First-principles data

hexagonal Li$_2$BeF$_4$ (space group P6$_3$) was studied in r2SCAN meta-GGA, where its unit cell volume (Z = 2) equals 194.5 Å³ and its volume per atom equals 13.89 Å³.
Ti2SiB2 (space group P63/mmc) was studied in r2SCAN meta-GGA, where its unit cell volume (Z = 2) equals 112.7 Å³ and its volume per atom equals 11.27 Å³.
Within PET-OMat-S (machine-learned potential), tetragonal NbAs (space group I4$_1$md) is found to have a conventional cell volume of 142.9 Å³ and a number of atoms in the cell of 8.
orthorhombic RbHgAuS$_2$ (space group Cmme) was studied in r2SCAN meta-GGA, where its cell volume equals 560.8 Å³ and its number of formula units Z equals 4.
tetragonal MgZnS$_2$ (space group I$\bar{4}$2d) was studied in PBEsol+D3, where its volume of the conventional unit cell equals 327.8 Å³ and its number of atoms in the cell equals 16.
Within MACE-MPA-0 (machine-learned potential), monoclinic Pt$_2$CoNiSi$_4$ (space group Pm) is found to have a unit cell volume of 108.4 Å³ and a number of formula units Z of 1.
Within OFR2, wittichenite (BiCu$_3$S$_3$) is found to have a cell volume V of 517.4 Å³ and a number of formula units Z of 4.
Within DFT (PBE), tetragonal Ta$_5$Cu$_4$Si$_4$ (space group I4/m) is found to have a volume of the conventional unit cell of 375.2 Å³, a number of atoms in the cell of 26 and a volume per atom of 14.43 Å³.
Within r2SCAN meta-GGA, trigonal YGeTeO$_6$ (space group P312) is found to have a unit cell volume (9 atoms) of 112.9 Å³.
CrGeAl2 (space group I4/mmm) was studied in r2SCAN meta-GGA, where its cell volume V (8 atoms) equals 120.2 Å³.
tetragonal In$_2$GaAsSb$_2$ (space group P$\bar{4}$m2) was studied in AM05, where its volume of the conventional unit cell (12 atoms) equals 368.0 Å³.
Within r2SCAN meta-GGA, Cu2ZnSiSe4 (space group I-4) is found to have a unit-cell volume of 337.8 Å³ and a number of formula units Z of 2.